DFT results

compound; space group; case; method; remark; result
CaGd2O4; Pnma; -; r2SCAN; -; "energy above hull 75 meV/atom; cohesive energy 6.57 eV/atom; density 7.02 g/cm³"
amorphous Zr2Al2O7; -; Pb on Al's site; HSE06; "this method failed its lab check; a learned potential made the glass"; "standard deviation over sites of the transition level above valence band (+1/0) 0.37 eV; standard deviation over sites of the transition level above valence band (0/-1) 0.39 eV; standard deviation over sites of the transition level above valence band (+1/-1) 0.29 eV"
Sc3FeC4; Immm; -; r2SCAN; -; net moment 0.06 μB/atom
NaAg(CN)2; C2/c; -; r2SCAN; -; "energy above hull 230 meV/atom; cohesive energy 4.81 eV/atom; density 2.95 g/cm³"
CdAlAsTe; R3m; -; MS2; -; mean electron mass 0.10 m_e
Cs2CrH5; P4/mmm; -; r2SCAN; -; "electron mass (in the ab plane) 4.6 m_e; electron mass (along c) 0.42 m_e"
LaNi5Si2; Immm; -; r2SCAN; -; "field gradient Vzz (La) 5.08 ×10²¹ V/m²; field gradient's asymmetry (La) 0.20; quadrupole coupling size (La) 25.3 MHz; highest NQR line (La) 5.41 MHz; field gradient Vzz (Si) 1.74 ×10²¹ V/m²; field gradient's asymmetry (Si) 0.55"
K2CuGa3Se6; C2/c; on the r2SCAN+rVV10 structure; LAK; -; calculated least direct gap 1.91 eV
CSe2; C2/m; no spin; r2SCAN+rVV10; -; energy of formation 0.51 eV/atom
Ti2RhSn; P4/mmm; -; r2SCAN; -; "log moment slope with log volume 0.99; hydrostatic bulk modulus 150 GPa"
C11b Ti2Pd; -; -; PBEsol; without LO-TO splitting; top optical phonon 316 cm-1
Gd4PtHg2Ga; Pmmm; -; HISS; -; "density of states within about 0.2 eV of the Fermi level 0.495 states/eV per atom; spin polarisation near the Fermi level 21.76 %; largest spin moment on one atom 7.167 μB"
Cs3In2AlTe6; I4/mcm; -; HSE06; -; calculated band gap 2.10 eV
BeSc6Br10; P-1; -; r2SCAN+rVV10; -; calculated band gap 0.11 eV
SrPbCl4; P4/mmm; -; PBEsol; -; elastic Debye temperature 196.5 K
La8MgAl7O24; Pm-3m; -; r2SCAN; -; "plasma frequency 1.25 eV; rms Fermi velocity 1.32 ×10⁵ m/s; resistivity times mean free path 44.2 ×10⁻¹⁶ Ω m²"